CrPd2Au6 (space group C2/m) / MS-PBEl (remark: other calculations of this phase find no net moment) / net magnetic moment per formula unit: 3.94 μB
Sr2HfGeO6 (space group I4/m) / DFT-r2SCAN / net magnetic moment per formula unit: 0.00 μB
Cs3TlTeS (space group Pmn21) / optB86b-vdW / total magnetic moment per formula unit: 0.00 μB
Ti3Co2Pd (space group P4/mmm) / DFT-r2SCAN / net moment: 0.00 μB per formula unit
Ba2Pd3 (space group Cmcm) / DFT-r2SCAN / magnetic moment: 0.00 μB per formula unit
Pd2Ag (space group I4/mmm) / DFT-r2SCAN / net magnetic moment: 0.00 μB/formula unit
Li2Ni23O24 (space group P2/m) / r2SCAN+U / magnetic moment per formula unit: 2.00 μB
AlB2-type VB2 / vdW-DF-cx / net magnetic moment: 0.00 μB/formula unit
MoFe4Al3 (space group P4/mmm) / DFT-r2SCAN / total magnetic moment per formula unit: 0.00 μB
MnRuPt2Ni2 (space group P2/m) / DFT-r2SCAN / total magnetic moment: 0.00 μB per formula unit
UPSe (space group P4/nmm) / TASK / magnetic moment: 2.41 μB/formula unit
RbY2SbSe5 (space group Pm) / r2SCAN+rVV10 / magnetic moment: 0.00 μB per formula unit
WMn2Fe2B5 (space group I41/a) / DFT-r2SCAN (remark: the magnetic order is undecided) / total spin moment: 9.35 μB/formula unit
MnGa3 (space group Fmmm) / DFT-PBEsol (remark: another spin order may be lower) / magnetic moment: 1.94 μB per formula unit
Hf2V2C3 (space group C2/m) / DFT-r2SCAN / magnetic moment: 0.00 μB/formula unit
Co2AlSi (space group P21) / DFT (LDA) / magnetic moment: 0.30 μB/formula unit
MgMo2N2S2 (space group P-3m1) / DFT-HSE06 / magnetic moment: 0.00 μB per formula unit
CuZnTe2 (space group I-42d) / r2SCAN+rVV10 / total spin moment per formula unit: 0.00 μB
Na3ZnO(PO4) (space group Pna21) / DFT-HSE06 / net magnetic moment: 0.00 μB per formula unit
Fe2Pd3Pt (space group Cmcm) / DFT-r2SCAN / net moment per formula unit: 7.81 μB
CoPd2Ni9 (space group P4/mmm) / DFT-PBEsol (remark: another spin order may be lower) / magnetic moment: 8.06 μB/formula unit
CoRu7 (space group P-6m2) / DFT-r2SCAN / total spin moment: 0.00 μB/formula unit
Rb3NiCrO4 (space group Cmcm) / PBE+U (remark: another spin order may be lower) / total magnetic moment per formula unit: 3.00 μB
CsSiN2H (space group C2/c) / r2SCAN+rVV10 / net moment: 0.00 μB per formula unit
CoW (space group Pm-3m) / DFT-r2SCAN (remark: not the ground state) / total magnetic moment per formula unit: 2.37 μB
Ba2Lu2O4Te (space group P21/c) / DFT-PBE / net magnetic moment: 0.00 μB/formula unit
PaMnSi (space group Pnma) / DFT-r2SCAN / total magnetic moment: 0.00 μB per formula unit
Ag2CuPdCl6 (space group P1) / r2SCAN+U+rVV10 / magnetic moment: 0.00 μB/formula unit
V2S3Se (space group P3m1) / rev-vdW-DF2 (remark: another spin order may be lower) / net moment: 1.40 μB per formula unit
Co3PtCu3 (space group R3m) / vdW-DF2 (remark: another spin order may be lower) / total magnetic moment: 4.68 μB per formula unit
Ti2Mo3Ge3 (space group Fmm2) / r2SCAN+rVV10 / magnetic moment per formula unit: 0.00 μB
Ti12O23(O2) (space group Cm) / DFT-HSE06 / magnetic moment: 0.00 μB/formula unit